Simulation summary

## orthorhombic CoSc2Zr in Pnma, #62
DFT (r2SCAN) results
reflectance at 450 nm: 53 %
reflectance at 550 nm: 54 %
reflectance at 633 nm: 56 %
reflectance at 650 nm: 56 %

## rhombohedral MgSSeZn in R3m, #160, Al-on-Zn substitution (AlZn), under the most favorable growth conditions for the defect
r2SCAN with HSE06 band edges results
formation energy with the Fermi level at midgap: -0.40 eV

## triclinic BiF5Ge in P1, #1
DFT (r2SCAN) results
electron effective mass: 1.50 mₑ

## monoclinic Al3Ir2La in C2/m, #12
DFT (r2SCAN) results
worst-axis resistivity scaling figure of merit ρ0 × λ: 45.6 ×10⁻¹⁶ Ω m²

## monoclinic H2K3O6Os in P21/m, #11
DFT (r2SCAN) results
energy above hull (E_hull): 0.0 meV/atom
cohesion energy: 4.18 eV per atom
density: 3.88 g/cm³
formation energy with SOC: -1.484 eV per atom

## hexagonal AgBiCa in P63mc, #186
r2SCAN+rVV10 results
energy above hull (E_hull): 0.0 meV/atom
cohesion energy: 3.29 eV per atom
density: 7.57 g/cm³
formation energy with SOC: -0.626 eV per atom

## amorphous Sc2O3, interstitial Cu, mean over sites
hybrid DFT (HSE06) results
remark: this method failed its lab check; a learned potential made the glass
effective Hubbard U in charge state +2: 1.54 eV
effective Hubbard U in charge state +1: 2.22 eV
effective Hubbard U in charge state 0: -0.55 eV

## ferroelectric orthorhombic HfO2(110) with an AlGaAs2(100) [zincblende (110)] overlayer
r2SCAN+rVV10 with HSE06 band edges results
Ev(AlGaAs2) - Ev(HfO2): 3.57 eV
Ec(AlGaAs2) - Ec(HfO2): -0.718 eV

## orthorhombic MnO8Rh2W in Cmmm, #65
DFT (LDA) results
calculated band gap Eg: 0.00 eV

## tetragonal Al4Co3Zn in P4/mmm, #123
DFT (r2SCAN) results
shortest Co–Al distance: 2.42 angstrom
shortest Zn–Al distance: 2.68 angstrom

## orthorhombic Cr3O8 in Cmmm, #65
DFT (r2SCAN) results
remark: the magnetic order is undecided
magnetic moment: 0.02 μ_B/atom

## ScRhCl6 in C2
r2SCAN+rVV10 results
me* at 5° from [101]: 1.8 mₑ
electron m* (∥ b): 6.2 mₑ
me* at 5° from [10−1]: 22 mₑ

## monoclinic Pt2Se8SnTa in Pm, #6, two-dimensional (2D) nanosheet, layer count 1
rVV10 results
cleavage energy Ecl: 0.44 J m⁻²

## orthorhombic F7KLu2 in Cmmm, #65
r2SCAN shifted to the HSE06 gap results
E_onset (direct absorption, α = 1/μm): 8.84 eV
calculated onset energy in excess of the band gap Eg: 0.22 eV
E_onset (direct absorption, α = 10/μm): 10.56 eV
direct absorption coefficient at 589 nm: 0.00 per μm
limiting efficiency of a 0.5-micrometre-thick solar cell based on the direct absorption spectrum: 0.0 %

## cubic S4WZn3 in P-43m, #215
DFT (r2SCAN) results
bulk modulus K: 79 GPa

## MgAl2Te4 in I-4, electrons
r2SCAN+SOC results
maximum PF/τ at 300 K with a Seebeck coefficient of at least 100 μV/K in magnitude: 12 ×10¹⁰ W/(m K² s)

## Li2BaIrBr8 in P2/m
r2SCAN+rVV10 results
shortest Ir–Br distance: 2.44 angstrom
shortest Li–Br distance: 2.69 angstrom
shortest Ba–Br distance: 3.20 angstrom

## orthorhombic I2OSr2 in Ibam, #72, 300 K
r2SCAN+rVV10 results
100 × F_cubic/F_harmonic at classical thermal displacements: 20
% of heat-carrying phonon scattering from 4ph processes: 12
percentage contribution of tunneling to thermal conductivity: 17

## trigonal Ag2BaBr9Cs3 in P-3m1, #164
r2SCAN+rVV10 results
main component Vzz of the EFG tensor at Ag: -0.34 ×10²¹ V/m²
asymmetry parameter of the electric field gradient at Ag: 0.00
main component Vzz of the EFG tensor at Ba: -6.60 ×10²¹ V/m²
asymmetry parameter of the electric field gradient at Ba: 0.00
unsigned quadrupole coupling constant (QCC) of Ba: 37.7 MHz
highest NQR transition frequency for Ba: 18.8 MHz

## tetragonal KNaCmTaO5 in P4/nmm, #129
DFT (r2SCAN) results
energy above hull (E_hull): 0.0 meV/atom
cohesion energy: 6.01 eV per atom
density: 7.02 g/cm³
net magnetisation: 0.00 μB per formula unit
formation energy with SOC: -2.904 eV per atom

## monoclinic H8SnSr2 in C2/m, #12
PET-MAD-S 1.6+D3(BJ) (machine-learned potential) results
enthalpy of formation: -0.16 eV per atom

## rhombohedral Ti(SO4)2 (titanium(IV) sulphate) in R3, #146
DFT (r2SCAN) results
ω_max: 1407 cm-1
highest longitudinal-optic mode frequency at the Brillouin zone centre: 1407 cm-1
phonon band center: 515 cm-1
Debye temperature ΘD based on the mean phonon frequency ⟨ω⟩: 989 K
widest gap in the phonon density of states: 211 cm-1
zero-point vibrational energy: 95.9 meV/atom

## C6HCl4NO2 in P-1
r2SCAN+rVV10 results
shortest C–H distance: 1.08 angstrom
shortest O–N distance: 1.22 angstrom
C–C nearest-neighbor distance: 1.39 angstrom
shortest C–Cl distance: 1.71 angstrom

## orthorhombic As2O6S in P21212, #18, As self-interstitial (As_i)
r2SCAN+rVV10 with HSE06 band edges results
remark: further charges may be stable
unpaired electron number in the q = +3 state: 0.00
unpaired electron number in the q = +2 state: 1
unpaired electron number in the q = +1 state: 0.00
unpaired electron number in the q = 0 state: 1
unpaired electron number in the q = -1 state: 0.00
unpaired electron number in the q = -2 state: 1